First-principles data

Task: estimate the PBEsol+DMFT at 600 K with a fixed double counting, paramagnetic result for Sc3FeC4 (Immm) (double counting: fixed, bands: pbesol, kelvin: 600).
Answer: paramagnet's gap by DMFT 0.0 eV, mass enhancement by DMFT 1.44, electronic heat capacity coefficient γ by DMFT, per formula unit 10.9 mJ/(mol K²), paramagnet's largest lasting local moment along one axis by DMFT 0.50 μB and largest instantaneous local moment along one axis by DMFT 1.80 μB
Experiment gives Sc3FeC4 (Immm) a band gap of 0 eV (a metal, no gap) and a Sommerfeld coefficient of 16.96 mJ/(mol K²) (from C/T vs T^2 fit between 7 and 14 K, specific heat).

Q: What does r2SCAN give for BaNiAl4 (Pmma)?
A: The energy above hull is 24 meV/atom, the cohesive energy is 3.92 eV/atom, the states at Fermi level is 0.30 per eV per atom, the unenhanced Sommerfeld coefficient is 4.20 mJ/(mol K²) and the density is 4.05 g/cm³.

Task: estimate the r2SCAN result for LaCO (C2/m).
Answer: isochoric heat capacity (50 K) 11.4 J/(mol K), isochoric heat capacity (100 K) 31.8 J/(mol K), isochoric heat capacity (200 K) 54.0 J/(mol K), isochoric heat capacity (298 K) 61.8 J/(mol K), isochoric heat capacity (600 K) 69.3 J/(mol K) and isochoric heat capacity (1000 K) 72.0 J/(mol K)

Task: estimate the PBEsol+DMFT result for Ir2PtNi (I-4m2) (ε_biax = -0.75% in the (001) plane).
Answer: electronic heat capacity coefficient γ 14.324 mJ/(mol K²)

Task: estimate the r2SCAN result for amorphous Fe69Co16Sc15 (remark: a learned potential made the glass; some cells are partly ordered).
Answer: vibrational entropy at 300 K 3.61 k_B per atom and zero-point energy 35.8 meV/atom

Q: What does r2SCAN give for Y3NiPt2Sn3 (P-62m)?
A: The energy above hull is 0.0 meV/atom, the cohesive energy is 5.29 eV/atom, the states at Fermi level is 0.28 per eV per atom, the unenhanced Sommerfeld coefficient is 6.03 mJ/(mol K²), the density is 9.43 g/cm³ and the formation energy with spin-orbit coupling is -1.034 eV/atom.

Task: estimate the PBEsol+DMFT result for TiCu2Al (Pm-3m).
Answer: electronic heat capacity coefficient γ 17.756 mJ/(mol K²)

Q: What does r2SCAN give for Zr4TaGa3 (I4/mcm)?
A: The energy above hull is 8 meV/atom, the cohesive energy is 5.47 eV/atom, the states at Fermi level is 0.65 per eV per atom, the unenhanced Sommerfeld coefficient is 12.32 mJ/(mol K²), the density is 8.12 g/cm³ and the formation energy with spin-orbit coupling is -0.562 eV/atom.

Task: estimate the r2SCAN result for Sc8Se3S4 (C2/m).
Answer: energy above hull 71 meV/atom, cohesive energy 5.27 eV/atom, states at Fermi level 0.45 per eV per atom, unenhanced Sommerfeld coefficient 16.1 mJ/(mol K²) and density 4.07 g/cm³

Task: estimate the r2SCAN+rVV10 result for ordered Mg0.5Cd0.5Te (Cm).
Answer: vibrational entropy (50 K) 18.0 J/(mol K), vibrational entropy (100 K) 38.4 J/(mol K), vibrational entropy (200 K) 67.2 J/(mol K), vibrational entropy (298 K) 85.8 J/(mol K), vibrational entropy (600 K) 120.0 J/(mol K) and vibrational entropy (1000 K) 145.2 J/(mol K)

Q: What does PBEsol+DMFT give for PdSe2F (C222_1)?
A: The electronic heat capacity coefficient γ is 4.396 mJ/(mol K²).

Task: estimate the r2SCAN result for LaNi4Au8 (I4/mmm).
Answer: energy above hull 42 meV/atom, cohesive energy 4.06 eV/atom, states at Fermi level 0.49 per eV per atom, unenhanced Sommerfeld coefficient 15.1 mJ/(mol K²), density 14.98 g/cm³ and formation energy with spin-orbit coupling -0.232 eV/atom

Task: estimate the PBEsol+DMFT result for CaCuFeGe2 (I-4m2) (ε_biax = +1.2% in the (001) plane) (remark: not the ground state).
Answer: electronic heat capacity coefficient γ 36.265 mJ/(mol K²)

Task: estimate the r2SCAN result for Y3Mg3ZnAl2 (P-62m).
Answer: energy above hull 0.0 meV/atom, cohesive energy 3.27 eV/atom, states at Fermi level 0.47 per eV per atom, unenhanced Sommerfeld coefficient 9.90 mJ/(mol K²) and density 3.64 g/cm³

Q: What does r2SCAN give for amorphous Zr41Ca27Hf23Cu9 (remark: a learned potential made the glass; the alloy has partly unmixed)?
A: The vibrational entropy at 300 K is 5.02 k_B per atom and the zero-point energy is 22.6 meV/atom.

Task: estimate the PBEsol+DMFT result for BaZrPd2Sb2 (P-3m1) (+3% (0001) biaxial strain, out-of-plane dimension fixed).
Answer: electronic heat capacity coefficient γ 4.764 mJ/(mol K²)